Task: estimate the r²SCAN result for the (001) surface of CuB3SeS3 (C2/m) (remark: may be polar).
Answer: E_surf 0.34 J/m2

Q: What does r²SCAN give for WCo3 (I4/mmm, No. 139)?
A: The density of states at the Fermi level with spin-orbit coupling is 0.56 per eV per atom and the atomization energy per atom with SOC is 5.23 eV/atom.